DFT results

Y3Ni2Au (P4/mmm) was studied in MACE-MPA-0 (machine-learned potential), where its unit cell volume (6 atoms) equals 125.5 Å³.